Values from experiment

[measured] Y2Fe14B: Sommerfeld coefficient = 86 mJ/(mol K²)
[measured] CeRu2Si2 (I4/mmm, ThCr2Si2 type): Sommerfeld coefficient = 350 mJ/(mol K²)